First-principles data

At the LDA level, Co2SiGe2 [P-3m1] shows a density of states within about 0.2 eV of the Fermi energy of 0.475 states/eV per atom.

At the HSE06 level, ScHfZr2N [P4/mmm] shows a density of states within about 0.2 eV of the Fermi energy of 0.712 states/eV per atom.

According to rMS-RPBEl, CuSb [P21/m] (at 2 GPa) has a density of states within about 0.2 eV of the Fermi energy of 0.397 states/eV per atom and an avg. Fermi velocity vF of 9.889 10⁵ m/s.

At the r2SCAN level, an AlAu8(100) slab [C2/m, #12] (13.2 Å thin film) shows a density of states within about 0.2 eV of the Fermi energy of 0.280 states/eV per atom.

At the optB88-vdW level, ordered Sn0.5Si0.5Pb3 [P3m1, #156] shows a density of states within about 0.2 eV of the Fermi energy of 0.356 states/eV per atom.

According to vdW-DF2, Ga3LaPt [I4mm, #107] has a density of states within about 0.2 eV of the Fermi energy of 0.514 states/eV per atom.

According to PBEsol+SOC, AgCoFeV [Pmmm, #47] (remark: doubtful) has a density of states within about 0.2 eV of the Fermi energy of 0.856 states/eV per atom, a highest spin moment of any atom of 1.748 Bohr magnetons and a maximum absolute local orbital moment of 0.050 Bohr magnetons.

At the MS-PBEl level, Ag5ScSi [P4/mmm, #123] (at the lattice parameters of ScPt5Si) shows a density of states within about 0.2 eV of the Fermi energy of 0.493 states/eV per atom.

According to PBEsol, Cu2F6Mg [P-31m, #162] has a density of states within about 0.2 eV of the Fermi energy of 0.978 states/eV per atom, a spin polarization ratio near the Fermi energy of -100 % and a highest spin moment of any atom of 0.742 Bohr magnetons.

According to r2SCAN, BP2Ru3Ti3 [P-62m, #189] (at the lattice parameters of Sc3Ru3BP2) has a density of states within about 0.2 eV of the Fermi energy of 0.921 states/eV per atom.

According to vdW-DF-cx, Ca3Ge6Mg [Pm, #6] has a density of states within about 0.2 eV of the Fermi energy of 0.176 states/eV per atom.

According to r2SCAN, AgPt2Ta [P4/mmm, #123] (at the lattice parameters of HfPt2Ag) has a density of states within about 0.2 eV of the Fermi energy of 0.629 states/eV per atom, an avg. Fermi velocity vF of 4.217 10⁵ m/s, an unscreened plasma energy averaged over polarisation directions of 4.571 eV, a bare in-plane plasma frequency ωp,ab of 4.622 eV, a Drude ħω_p (c-axis component) of 4.466 eV and a directionally averaged resistivity–mean free path product of 11.78 10⁻¹⁶ Ω m².

At the HSE03 level, LaPtAs [I41md] (+1.5% biaxial strain in the (110) plane) shows a density of states within about 0.2 eV of the Fermi energy of 0.373 states/eV per atom, an E_strained − E_unstrained of 5.757 meV per atom and an average in-plane stress (σxx + σyy)/2 (tensile > 0) of 2.646 GPa.

According to HSE06, the (10-11) surface of AgCu2Sn4 [R-3m] (11.2 Å film) (remark: doubtful) has a density of states within about 0.2 eV of the Fermi energy of 0.339 states/eV per atom.

At the HSE06 level, AlPt7 [Fm-3m, #225] (+2% [111] uniaxial strain) (remark: doubtful: the average over energy may be far from the value at the Fermi level itself, and can even change the other way) shows a density of states within about 0.2 eV of the Fermi energy of 0.832 states/eV per atom.

According to r2SCAN, an ordered Ba0.75Sr0.25(11-20) slab [P-6m2, #187] (6.4 Å thin film) has a density of states within about 0.2 eV of the Fermi energy of 1.713 states/eV per atom.

At the AM05 level, Sc3CPb [Pm-3m] shows a density of states within about 0.2 eV of the Fermi energy of 0.501 states/eV per atom.

According to PBEsol, AgSbSn [P3m1, #156] has a density of states within about 0.2 eV of the Fermi energy of 0.451 states/eV per atom and an avg. Fermi velocity vF of 9.732 10⁵ m/s.

At the EV93 level, ordered PbTe0.5Se0.5 [P4/mmm, #123] (at the lattice parameters of Ba2TeSe) shows a density of states within about 0.2 eV of the Fermi energy of 0.424 states/eV per atom and an avg. Fermi velocity vF of 2.974 10⁵ m/s.

According to HSE06, the (001) surface of Pt3Cu4 [C2/m] (12.2 Å film) has a density of states within about 0.2 eV of the Fermi energy of 0.302 states/eV per atom.

According to HSE06, Nb3NiRu4 [I4/mmm, #139] has a density of states within about 0.2 eV of the Fermi energy of 0.179 states/eV per atom, a spin polarization ratio near the Fermi energy of 11.80 % and a highest spin moment of any atom of 0.980 Bohr magnetons.

According to BEEF-vdW, CoNi2Sn [F-43m, #216] has a density of states within about 0.2 eV of the Fermi energy of 1.490 states/eV per atom, an avg. Fermi velocity vF of 2.090 10⁵ m/s, a spin polarization ratio near the Fermi energy of -58.87 % and a highest spin moment of any atom of 1.050 Bohr magnetons.

At the r2SCAN level, TiNi2 [Fd-3m] (-0.8% uniaxial strain along [001]) shows a density of states within about 0.2 eV of the Fermi energy of 1.168 states/eV per atom, an E_strained − E_unstrained of 0.552 meV per atom and a uniaxial tensile stress (negative in compression) of -1.813 GPa.

According to HSE06, a film, in (110) orientation, of ordered SrMg0.5Zn0.5 (~8 Å thick, outermost Mg replaced by In) (remark: doubtful) has a density of states within about 0.2 eV of the Fermi energy of 0.739 states/eV per atom.

According to PBEsol, Ga2LaZn [R-3m, #166] has a density of states within about 0.2 eV of the Fermi energy of 0.370 states/eV per atom, an avg. Fermi velocity vF of 5.775 10⁵ m/s, a Hill-averaged shear modulus GH of 43.47 GPa, a Hill-averaged Young's modulus of 108.9 GPa, an elastic stiffness constant C11 of 141.3 GPa and an elastic stiffness constant C12 of 42.82 GPa.

At the PBEsol level, the (10-10) surface of Mg3RhAg2 [P-3m1] (11.8 Å film) shows a density of states within about 0.2 eV of the Fermi energy of 0.390 states/eV per atom.

According to r2SCAN+SOC, Al5As2N2Sb [R3m, #160] (at the lattice parameters of Ga5N2As2Sb) (remark: doubtful) has a density of states within about 0.2 eV of the Fermi energy of 0.057 states/eV per atom.

According to r2SCAN, HfCoGe2 [P4/nmm] has a density of states within about 0.2 eV of the Fermi energy of 0.429 states/eV per atom, a Hill-averaged shear modulus GH of 87.86 GPa, a Hill-averaged Young's modulus of 219.1 GPa, an elastic stiffness constant C11 of 246.7 GPa, an elastic stiffness constant C12 of 97.14 GPa and an elastic stiffness constant C13 of 103.8 GPa.

According to rMS-RPBEl, iridium diboride (IrB2) [Pmmn, #59] has a density of states within about 0.2 eV of the Fermi energy of 0.268 states/eV per atom.

At the WC level, AgPdGa [P-6m2] (on the lattice of MgPdGa) shows a density of states within about 0.2 eV of the Fermi energy of 0.352 states/eV per atom and an avg. Fermi velocity vF of 8.856 10⁵ m/s.

According to BEEF-vdW, AuNb2Ti3 [P4/mmm, #123] has a density of states within about 0.2 eV of the Fermi energy of 1.416 states/eV per atom.

At the HSE12s level, AgHf [P2_1/m, #11] (at the lattice parameters of HfPd) shows a density of states within about 0.2 eV of the Fermi energy of 0.719 states/eV per atom and an avg. Fermi velocity vF of 3.321 10⁵ m/s.